Simulation summary

compound, symmetry, case, functional, remark, result
CaCo2O4, "Pmmn, #59", -, PBEsol, -, mass density 5.00 g cm⁻³; energy relative to competing phases -15 meV per atom
RbLiMgSe2, "I-4m2, #119", -, SevenNet-0 (machine-learned potential), -, B_0 20 GPa
MgZn3S4, P-43m, -, r²SCAN, -, "maximum thickness-shear electromechanical coupling coefficient k² 1.1 %; maximum clamped-film piezoelectric constant e_31,f 0.18 C m⁻²; max. energy harvesting FoM 0.5 GPa"
Ag2As3Se6, "C2/m, #12", -, r²SCAN, -, "selenium 4p band centre (filled states only, Fermi level at zero) -3.04 eV"
HfPdCu, P4/nmm, "Ag substituting for Pd, 1 in 8", PET-OMat-S (machine-learned potential), -, ΔE_sub 1.30 eV
Sc5Ir2Bi, "I4/mcm, #140", -, r²SCAN, -, net spin moment 0.00 μB/atom
"tin zinc silicon oxide glass (Zn/(Sn+Zn+Si) = 0.29, Si/(Sn+Zn+Si) = 0.05)", -, -, r²SCAN+rVV10, a learned potential made the glass, ρ 6.138 g cm⁻³; E-modulus 111.262 GPa; average cation coordination 5.323; bond length averaged over all bonds 2.037 Å; formation energy E_f -1.775 eV/atom
Ni5PdZn6, "Cmmm, #65", -, r²SCAN, -, "n(Ni 3d) per atom summed over filled states 9.1; nickel 3d band centre (filled states only, Fermi level at zero) -1.72 eV; n(Pd 4d) per atom summed over filled states 9.6; palladium 4d band centre (filled states only, Fermi level at zero) -3.62 eV; n(Zn 3d) per atom summed over filled states 10; zinc 3d band centre (filled states only, Fermi level at zero) -7.44 eV"